DFT results

HSE06 gives Sc5AsS4 (Immm) a calculated band gap of 0.00 eV.

r²SCAN gives Au4Y3 (R-3) a unscreened plasma energy of free electrons of 2.38 eV, a lowest plasmon of 12.28 eV, a plasmonic quality −ε1/ε2 at 633 nm of 0.86, a sunlight absorbed by an opaque piece of 36 %, a daylight through a 10 nm film of 42 % and a width of hyperbolic range of 0.00 eV.

r²SCAN predicts that Ni3Rh2Ti4 (C2/m) has a states at the Fermi level of 0.80 per eV per atom.

AM05 gives Sc3C2 (P-3m1) a density of states within about 0.4 eV of the Fermi level of 0.452 states/eV per atom.